Computed values

At the r2SCAN meta-GGA level, trigonal La-Ag-Ga compound La₂AgGa₃ in P3m1 shows an interband contribution to ε2 at 0.5 eV of 29, an interband contribution to ε2 at 0.75 eV of 40, an interband contribution to ε2 at 1 eV of 37, an interband contribution to ε2 at 1.25 eV of 37, an interband contribution to ε2 at 1.5 eV of 28 and an interband contribution to ε2 at 2 eV of 24.
According to r2SCAN meta-GGA, orthorhombic Sr-Pt-Cu compound Sr₄PtCu₃ in Pmm2 (remark: metallic, and in good metals electrons carry most of the heat) has a Pugh's ratio B/G of 1.79, a P-wave velocity VP of 3.28 km s⁻¹, a shear wave velocity of 1.86 km s⁻¹, a vm of 2.06 km s⁻¹, a ΘD of 203 K and a κL,min of 0.42 W/(m K).
According to r²SCAN+rVV10, tetragonal Pd-Bi compound PdBi₄ in P4/nbm has a bare Drude plasma energy of 5.35 eV, a minimum principal-axis bare plasma energy ħω_p,min of 5.23 eV, a lowest plasmon energy ħω_pl of 14.68 eV, a localized surface plasmon resonance quality factor −ε1/ε2 at 633 nm of 0.17, a percentage of solar radiation absorbed by an opaque slab of 32 % and a visible light transmission (VLT) through a 10 nm film of 14 %.
At the r2SCAN meta-GGA level, K2LiTlI4 in P2/m (remark: without LO-TO splitting) shows a maximum zone-center phonon frequency (no LO-TO splitting) of 153 cm⁻¹.